Calculated properties

| Compound | Symmetry | Theory | Result |
|---|---|---|---|
| cubic CaGa5 | F-43m | MACE-MPA-0 (machine-learned potential) | cell volume (Z = 4) 488.0 Å³ |
| orthorhombic Ba4InO | Cmcm | vdW-DF-cx | cell volume 849.8 Å³; number of atoms in the cell 24 |
| γ-N5P3 | - | DFT (LDA) | cell volume (16 atoms) 145.6 Å³; volume per atom 9.100 Å³ |
| KAuBr2Cl2 | C2/c | r2SCAN+rVV10 | cell volume (24 atoms) 682.6 Å³ |
| MoMnB2 | I41md | DFT (r2SCAN) | cell volume 153.3 Å³; number of atoms in the cell 16 |
| cubic CdLi2Pb | F-43m | DFT (r2SCAN) | cell volume 329.5 Å³; number of atoms in the cell 16 |
| tetragonal AlInSb2 | P-4m2 | PET-OMAD-S (machine-learned potential) | cell volume 126.9 Å³; number of formula units Z 1; volume per atom 31.72 Å³ |
| Li2TlBi | P63/mmc | r2SCAN+rVV10 | cell volume (Z = 2) 180.2 Å³ |
| tetragonal CuFeNa2O4 | I-4 | r2SCAN+U | cell volume (Z = 2) 189.1 Å³ |
| monoclinic AgO5SSc | C2/c | r2SCAN-L | cell volume (Z = 4) 419.0 Å³ |
| triclinic B2Mg2O5 | P-1 | r2SCAN+rVV10 | cell volume (Z = 2) 169.2 Å³ |
| trigonal I6Li2Sn | P-31m | r2SCAN+rVV10 | cell volume (Z = 1) 311.1 Å³ |
| Th3Pt4Sb4 | I-42m | DFT (r2SCAN) | cell volume 609.2 Å³; number of atoms in the cell 22 |
| Mg2CdO3 | P-3m1 | hybrid DFT (HSE06) | cell volume 63.32 Å³; number of formula units Z 1 |
| orthorhombic CsCuS2 | Cmcm | r2SCAN+rVV10 | cell volume (16 atoms) 498.1 Å³ |
| B20 AlPt | - | PET-OMat-S (machine-learned potential) | cell volume (Z = 4) 118.6 Å³; volume per atom 14.83 Å³ |
| monoclinic Au2Te6U | C2/m | r2SCAN+rVV10 | cell volume (36 atoms) 1090 Å³ |
| Li2ReBr6 | R-3 | r2SCAN+rVV10 | cell volume (hexagonal axes, Z = 3) 683.4 Å³ |
| Li2Cd2PBi | R3m | SevenNet-l3i5 (machine-learned potential) | cell volume (hexagonal axes, 18 atoms) 416.8 Å³ |
| monoclinic HfN4NbTiW | P2/m | PET-OMat-S (machine-learned potential) | cell volume 85.43 Å³; number of formula units Z 1 |
| tetragonal MgTi | P4/nmm | DFT (PBEsol) | cell volume (Z = 2) 76.19 Å³ |
| monoclinic Co3Fe3Ni4Pd2 | Cm | DFT (PBEsol) | cell volume 273.5 Å³; number of atoms in the cell 24 |
| NaPbVF6 | P-31c | r2SCAN+U | cell volume 272.9 Å³; number of formula units Z 2 |
| tetragonal BaPb3Pd | I4mm | DFT (PBEsol) | cell volume 291.2 Å³; number of formula units Z 2 |
| monoclinic AgAuBi2K4 | C2/m | DFT (LDA) | cell volume (16 atoms) 518.0 Å³ |
| SrGa2 | P6/mmm | DFT (LDA) | cell volume (Z = 1) 72.31 Å³ |
| orthorhombic Au4ScZn | Cmmm | DFT (r2SCAN) | cell volume 209.5 Å³; number of formula units Z 2; volume per atom 17.45 Å³ |
| triclinic AgMnO8Se2 | P-1 | hybrid DFT (HSE06) | cell volume (12 atoms) 173.0 Å³ |
| hexagonal MoSSe | P-6m2 | rev-vdW-DF2 | cell volume (Z = 2) 114.7 Å³ |
| trigonal Al2Ge2Y | P-3m1 | DFT (r2SCAN) | cell volume (Z = 1) 103.3 Å³; volume per atom 20.66 Å³ |
| orthorhombic BiNb4Sb3Zr4 | Amm2 | PET-OMat-S (machine-learned potential) | cell volume 521.1 Å³; number of atoms in the cell 24 |
| Y2NiIrAl4 | Amm2 | DFT (r2SCAN) | cell volume (Z = 2) 294.4 Å³ |